Calculated properties

We ran r2SCAN meta-GGA on Er2FeSi2 in C2/m and found that its (ρλ)_max (worst transport axis) is 84.6 ×10⁻¹⁶ Ω m².

When Y$_2$RuCu$_3$Ga$_4$ in P$\bar{4}$m2 is calculated with r2SCAN meta-GGA, the (ρλ)_max (worst transport axis) is 48.7 ×10⁻¹⁶ Ω m².

When Sr2Cu2SbP in P-6m2 is calculated with r2SCAN meta-GGA, the (ρλ)_max (worst transport axis) is 711 ×10⁻¹⁶ Ω m².

When Pd$_5$Zn$_3$ in Pbam is calculated with r2SCAN meta-GGA, the (ρλ)_max (worst transport axis) is 29.6 ×10⁻¹⁶ Ω m².

When AgCu$_2$GaTe$_4$ in I$\bar{4}$2m is calculated with r²SCAN+rVV10, the (ρλ)_max (worst transport axis) is 20.3 ×10⁻¹⁶ Ω m².

We ran r2SCAN meta-GGA on NbV$_6$Mo$_3$ in P2$_1$/m and found that its (ρλ)_max (worst transport axis) is 10.9 ×10⁻¹⁶ Ω m² and its spin polarization of the current is 20 %.

We ran r2SCAN meta-GGA on LaRhGeSi$_2$ in I4mm and found that its (ρλ)_max (worst transport axis) is 19.9 ×10⁻¹⁶ Ω m².

When Mg$_2$Hf$_3$Ag$_2$ in Cmmm is calculated with r2SCAN meta-GGA, the (ρλ)_max (worst transport axis) is 32.7 ×10⁻¹⁶ Ω m².

When YAu$_4$In$_3$ in R$\bar{3}$m is calculated with r2SCAN meta-GGA, the (ρλ)_max (worst transport axis) is 15.6 ×10⁻¹⁶ Ω m².

We ran r2SCAN meta-GGA on Ba$_7$Al(BO$_3$)$_6$ in R$\bar{3}$ and found that its (ρλ)_max (worst transport axis) is 172 ×10⁻¹⁶ Ω m² and its spin polarization of the current is -100 %.

When BaAgZn$_2$ in R3m is calculated with r2SCAN meta-GGA, the (ρλ)_max (worst transport axis) is 38.8 ×10⁻¹⁶ Ω m².

When MgCo4Ga5 in P4/mmm is calculated with r2SCAN meta-GGA, the (ρλ)_max (worst transport axis) is 75.4 ×10⁻¹⁶ Ω m².

When MgTaPd14 in P4/mmm is calculated with r2SCAN meta-GGA, the (ρλ)_max (worst transport axis) is 14.2 ×10⁻¹⁶ Ω m².

When FeNi$_8$Pd$_3$ in Pm is calculated with r2SCAN meta-GGA, the (ρλ)_max (worst transport axis) is 19.1 ×10⁻¹⁶ Ω m² and the spin polarization of the current is 71 %.

When Sc$_3$In$_2$Ga in P4/mmm is calculated with r2SCAN meta-GGA, the (ρλ)_max (worst transport axis) is 27.3 ×10⁻¹⁶ Ω m².

We ran r2SCAN meta-GGA on Zr$_2$Ag$_2$Zn$_{15}$ in R$\bar{3}$m and found that its (ρλ)_max (worst transport axis) is 20.6 ×10⁻¹⁶ Ω m².